First-principles data

Ag2HgSnS2TeSe (P1) by MACE-MPA-0 (machine-learned potential) -> unit cell volume (8 atoms) 228.6 Å³
monoclinic Ga2Ca3Ba2 (C2/m) by r2SCAN -> cell volume V (14 atoms) 521.8 Å³, volume per atom 37.27 Å³
monoclinic MnK3Ge2O7 (C2/c) by PBE+U -> unit cell volume 929.2 Å³, number of atoms in the cell 52, volume per atom 17.87 Å³
monoclinic TaGaSrO5 (C2/c) by r2SCAN -> cell volume (Z = 4) 436.6 Å³
trigonal RhAg2O2F (P-3m1) by SevenNet-0 (machine-learned potential) -> volume of the conventional unit cell (6 atoms) 80.05 Å³, volume per atom 13.34 Å³
GeAs2Se5 (C2) by r²SCAN+rVV10 -> cell volume 826.9 Å³, number of atoms in the cell 32
hexagonal SnIn4AlMn6Zr (P-6m2) by PET-OMat-S (machine-learned potential) -> conventional cell volume (Z = 1) 223.7 Å³, volume per atom 17.21 Å³
rhombohedral Ti6CuN4 (R-3m) by r2SCAN -> cell volume V (hexagonal axes, 33 atoms) 372.2 Å³, volume per atom 11.28 Å³
cubic AlAg2Y (Fm-3m) by r2SCAN -> unit-cell volume 314.4 Å³, number of atoms in the cell 16
monoclinic sodium hexatitanate (Na2Ti6O13) (C2/m) by rev-vdW-DF2 -> unit cell volume 515.3 Å³, number of formula units Z 2
monoclinic AlIn2AsSb2 (Pm) by PET-MAD-S 1.6 (machine-learned potential) -> volume of the unit cell 369.4 Å³, number of atoms in the cell 12, volume per atom 30.78 Å³
monoclinic Mn2Ce2C3 (C2/m) by r2SCAN -> cell volume V (Z = 2) 193.6 Å³
orthorhombic NiPtFe2 (Pmmm) by EAM (force field) -> volume of the unit cell (Z = 1) 47.31 Å³
rhombohedral BeCs4Sb2 (R-3m) by SG4 -> cell volume V (hexagonal axes, 21 atoms) 1020 Å³
tetragonal La5Se4S (I4/mmm) by r²SCAN+SOC -> volume of the unit cell 557.9 Å³, number of formula units Z 2
Sr4Ga3Ge (Amm2) by r2SCAN -> volume of the unit cell (Z = 2) 488.5 Å³, volume per atom 30.53 Å³